Simulation summary

At the r2SCAN level, N at an interstitial site in TaW₇ (space group Im3̄m, no. 229) shows a partial atomic volume of a single added N atom of 8.8 Å^3 and a Δμ_tot of the cell upon incorporation of a single N atom of 0.00 μB.